## Chevrel-phase YMo₆S₈ (space group No. 148)
r2SCAN results
11 component of the elastic stiffness tensor in Voigt notation: 131 GPa
12 component of the elastic stiffness tensor in Voigt notation: 54.3 GPa
13 component of the elastic stiffness tensor in Voigt notation: 70.5 GPa
33 component of the elastic stiffness tensor in Voigt notation: 249 GPa
44 component of the elastic stiffness tensor in Voigt notation: 56.6 GPa
14 component of the elastic stiffness tensor in Voigt notation: 18.0 GPa

## Tl₂Cu(SO₄)₂·6H₂O (space group No. 14)
r2SCAN results
46 component of the elastic stiffness tensor in Voigt notation: 0.0 GPa

## HfTiFe2Co2Al2 (space group P-4m2)
r2SCAN results
11 component of the elastic stiffness tensor in Voigt notation: 386 GPa
12 component of the elastic stiffness tensor in Voigt notation: 103 GPa
13 component of the elastic stiffness tensor in Voigt notation: 107 GPa
33 component of the elastic stiffness tensor in Voigt notation: 386 GPa
44 component of the elastic stiffness tensor in Voigt notation: 141 GPa
66 component of the elastic stiffness tensor in Voigt notation: 141 GPa

## Ag1 Ga1 In4 Se8 (space group No. 111)
r2SCAN+rVV10 and r2SCAN results
11 component of the elastic stiffness tensor in Voigt notation: 50.6 GPa
12 component of the elastic stiffness tensor in Voigt notation: 31.7 GPa
13 component of the elastic stiffness tensor in Voigt notation: 25.9 GPa
33 component of the elastic stiffness tensor in Voigt notation: 41.4 GPa
44 component of the elastic stiffness tensor in Voigt notation: 18.7 GPa
66 component of the elastic stiffness tensor in Voigt notation: 26.7 GPa